First-principles data

When AlMgNi₆C₂ (space group P4/mmm) is calculated with PBE, the unit-cell volume is 109.4 Å³, the number of formula units Z is 1 and the volume per atom is 10.94 Å³. We ran PBEsol on NbMn2 (space group P63/mmc) (remark: doubtful) and found that its unit cell volume (12 atoms) is 152.7 Å³. When NiZnCuO₃ (space group P1̄) is calculated with r2SCAN+U, the unit cell volume (Z = 12) is 747.4 Å³. When RuSnPb (space group Ima2) is calculated with LDA+SOC, the cell volume V (Z = 4) is 238.0 Å³ and the volume per atom is 19.83 Å³. We ran PET-MAD-S 1.6 (machine-learned potential) on GaIn₅N₅Sb (space group P3m1) and found that its unit cell volume is 210.5 Å³ and its number of formula units Z is 1. We ran r2SCAN on Ga₂AuLa (space group C2/m) and found that its cell volume is 177.5 Å³, its number of atoms in the cell is 8 and its volume per atom is 22.18 Å³. We ran r2SCAN on TaZrC₂ (space group P6₃/mmc) and found that its volume of the unit cell (8 atoms) is 95.84 Å³ and its volume per atom is 11.98 Å³. We ran rigid-ion Morse (force field) on Mg3NiO4 (space group Cmmm) and found that its volume of the conventional unit cell is 151.1 Å³ and its number of atoms in the cell is 16. When Al₇Pt (space group Fm3̄m) is calculated with PET-OMat-S (machine-learned potential), the cell volume is 500.3 Å³ and the number of formula units Z is 4. When Mg5InGa2 (space group C222) is calculated with PBEsol, the unit cell volume (Z = 2) is 328.2 Å³. We ran r2SCAN on AlAu₈ (space group I4/mmm) and found that its unit cell volume is 309.8 Å³ and its number of formula units Z is 2. When NiCo₂Fe₅ (space group I4/mmm) is calculated with EAM (force field), the volume of the unit cell is 184.0 Å³, the number of atoms in the cell is 16 and the volume per atom is 11.50 Å³. When GaHg₃Sr (space group I4mm) is calculated with HSEsol, the unit cell volume (10 atoms) is 244.6 Å³. When Lu3NiGa2In2Ge (space group Amm2) is calculated with r2SCAN, the unit cell volume is 354.9 Å³, the number of atoms in the cell is 18 and the volume per atom is 19.72 Å³. When Al3InN4 (space group I4/mmm) is calculated with PBEsol, the cell volume V is 152.5 Å³ and the number of formula units Z is 2. We ran r2SCAN+rVV10 on NpCs₂Te₃ (space group Cmcm) and found that its unit-cell volume (24 atoms) is 1123 Å³. We ran HSE06 on AgYBaSe₃ (space group Cmcm) and found that its cell volume (24 atoms) is 652.3 Å³ and its volume per atom is 27.18 Å³. When SnCa₃O₄ (space group P2₁/m) is calculated with r2SCAN, the unit cell volume is 234.7 Å³ and the number of atoms in the cell is 16. When ZrHfSSe₃ (space group Pm) is calculated with SevenNet-0+D3(BJ) (machine-learned potential), the volume of the conventional unit cell is 141.1 Å³, the number of formula units Z is 1 and the volume per atom is 23.52 Å³. We ran MACE-MPA-0 (machine-learned potential) on cubic boron nitride and found that its unit cell volume (8 atoms) is 48.04 Å³ and its volume per atom is 6.005 Å³. When Pb₂CoMnGd₂ (space group P4̄m2) is calculated with r2SCAN, the conventional cell volume is 143.9 Å³ and the number of atoms in the cell is 6. When ZnPbS₂ (space group P3m1) is calculated with PET-OMat-S (machine-learned potential), the volume of the unit cell (4 atoms) is 108.3 Å³. We ran PBEsol on ScNbO₄ (scandium orthoniobate) (space group Pc) and found that its unit cell volume is 129.2 Å³ and its number of atoms in the cell is 12. When Cs₃H₂I (space group P3̄m1) is calculated with r2SCAN+rVV10, the volume of the conventional unit cell (Z = 1) is 232.3 Å³ and the volume per atom is 38.71 Å³. When Ge3SiO8 (space group C2/m) is calculated with PBEsol, the conventional cell volume (24 atoms) is 216.6 Å³ and the volume per atom is 9.025 Å³. When BiAgLi₄S₄ (space group R3̄m) is calculated with r2SCAN+rVV10, the unit-cell volume (hexagonal axes, Z = 6) is 1109 Å³ and the volume per atom is 18.48 Å³. We ran RPBE on PtNi₂Co₂Si₃ (space group Pm) and found that its volume of the unit cell is 101.8 Å³ and its number of formula units Z is 1. We ran TPSS on NiSb (nickel monoantimonide) (space group F4̄3m) and found that its conventional cell volume is 181.3 Å³, its number of atoms in the cell is 8 and its volume per atom is 22.66 Å³. We ran HSE06 on Nb₂O₅ (diniobium pentoxide) (space group C2/m) (remark: doubtful: a label or description may not fit the structure that was computed) and found that its volume of the conventional unit cell (14 atoms) is 247.0 Å³. When BaSi2S5 (space group Fd-3m) is calculated with r2SCAN, the unit cell volume is 3258 Å³ and the number of formula units Z is 16. When Cu₄Pd₄Mn (space group I4/mmm) is calculated with r2SCAN, the unit cell volume (Z = 2) is 241.0 Å³. When Ba₂O₂H₂ICl (space group P3m1) is calculated with r2SCAN, the unit cell volume (8 atoms) is 194.2 Å³.